DFT results

When Mo$_3$OsPt$_2$ in No. 51 is calculated with DFT-PBEsol, the unit cell volume is 177.2 Å³, the number of atoms in the cell is 12 and the volume per atom is 14.77 Å³. When BaAg3Al2 in Cmcm is calculated with DFT (r2SCAN), the unit-cell volume is 537.1 Å³, the number of atoms in the cell is 24 and the volume per atom is 22.38 Å³. When Tl2SbBi in I-42d is calculated with hybrid DFT (HSE06), the unit cell volume (16 atoms) is 623.0 Å³. When HfZr$_2$N in No. 71 is calculated with DFT (r2SCAN), the conventional cell volume is 145.0 Å³, the number of atoms in the cell is 8 and the volume per atom is 18.12 Å³. When ordered In$_{0.25}$Al$_{0.75}$Sb$_{0.5}$As$_{0.5}$ in No. 8 is calculated with rSCAN, the unit cell volume is 438.2 Å³ and the number of atoms in the cell is 16. We ran HSE06+D3 on LiCuO2 in C2/m and found that its unit cell volume is 70.32 Å³ and its number of formula units Z is 2. We ran PET-OMat-S (machine-learned potential) on Ru3Co3CuNi in Pmm2 and found that its conventional cell volume is 97.40 Å³, its number of atoms in the cell is 8 and its volume per atom is 12.17 Å³. When rhombohedral BiAlO3 in R3c is calculated with DFT-PBEsol, the volume of the unit cell (hexagonal axes, 30 atoms) is 330.0 Å³. We ran r²SCANh on Cd$_2$AlPN$_4$ in No. 82 and found that its unit cell volume is 189.9 Å³ and its number of formula units Z is 2. We ran DFT (r2SCAN) on Tl$_5$Ir$_3$O$_{14}$ in No. 166 and found that its unit cell volume (hexagonal axes, Z = 3) is 840.8 Å³. When Pt$_2$GaGe$_3$ in No. 224 is calculated with DFT (r2SCAN), the unit-cell volume (12 atoms) is 214.2 Å³. When aluminium monoselenide in No. 58 is calculated with DFT (LDA), the cell volume V is 202.0 Å³, the number of atoms in the cell is 8 and the volume per atom is 25.25 Å³. When Ga$_3$BAs$_4$ in No. 215 is calculated with GFN1-xTB (tight binding), the cell volume V is 168.0 Å³ and the number of atoms in the cell is 8. When stannous selenide in No. 194 is calculated with DFT (LDA), the cell volume (4 atoms) is 103.0 Å³. We ran HSE06+D3 on Bi$_2$Zn$_5$Si$_4$F$_{36}$ in No. 147 and found that its unit cell volume (Z = 1) is 568.7 Å³. We ran DFT (r2SCAN) on Tl3BiSe3 in R3m and found that its cell volume (hexagonal axes) is 673.0 Å³ and its number of atoms in the cell is 21.